Computed values

Task: estimate the r2SCAN+rVV10 shifted to the HSE06 gap result for (H3O)Al(H5O2)F5·2H2O [Pc].
Answer: n∞ 1.40, electronic contribution to the dielectric constant 1.97, index of refraction at 589 nm 1.41, birefringence Δn at long wavelengths 0.031, optical birefringence at 589 nm 0.032 and V-number 110